With r²SCAN, we obtain for delafossite CuYO2 (R-3m) a thermal expansion contribution to the band gap temperature coefficient at 300 K of 0.02 meV/K, a ΔEg from zero-point lattice expansion of 5 meV and a thermal expansion (TE) correction to the static-lattice bandgap at 300 K of 10 meV.